[r2SCAN meta-GGA] AgZnPS₄ in I4̄: energy offset between the first and second valence bands = 0.33 eV
[r²SCAN+rVV10] K₄SeS in R3̄m: energy offset between the first and second valence bands = 0.00 eV
[r2SCAN meta-GGA] lead protactinium oxide (Pb₂Pa₂O₇) in Cmmm: energy offset between the first and second valence bands = 0.58 eV
[r²SCAN+rVV10] Ra₂OAtF in C2/m: energy offset between the first and second valence bands = 0.00 eV
[r2SCAN meta-GGA] sodium lithium titanium nitride (NaLiTiN₂) in C2/m: energy offset between the first and second valence bands = 0.08 eV
[r²SCAN+rVV10] Li2SrPbCl6 in R3: energy offset between the first and second valence bands = 0.52 eV
[r²SCAN+rVV10] Fr₂B₂S₅ in Cmcm: energy offset between the first and second valence bands = 0.00 eV
[r2SCAN meta-GGA] potassium lithium silicide (K₇LiSi₈) in Pa3̄: energy offset between the first and second valence bands = 0.00 eV